Calculated properties

At the DFT (r2SCAN) level, Ru₄Si₃ [Pnma] shows a calculated bandgap of 0.0 eV.

According to r2SCAN+U, Li₂TiV₂O₆ [C2/m] has a calculated bandgap of 1.0 eV.

According to hybrid DFT (HSE06), K₂PmTbSe₄ [P2/m] (remark: 4f levels left out) has a calculated bandgap of 2.6 eV.

At the hybrid DFT (HSE06) level, the (10-10) surface of Ti3Pd3Ge2Si [P-62m] (5.7 Å film) shows a calculated bandgap of 0.0 eV.

At the DFT (r2SCAN) level, Ba₄Ca₂NdAgHf₈O₂₄ [Pmm2] (remark: 4f levels left out) shows a calculated bandgap of 3.3 eV.

According to DFT (LDA), AgAu3O4 [P1] has a calculated bandgap of 0.0 eV.

At the sX-LDA level, HfZr₃O₈ [I-42m] shows a calculated bandgap of 5.7 eV.

Experimentally, Rb4Ge(P2Se6)2 (orthorhombic) has a band gap of 2.0 eV. According to HSEsol, Rb₄Ge(P₂Se₆)₂ [Pca2₁] has a calculated bandgap of 2.4 eV.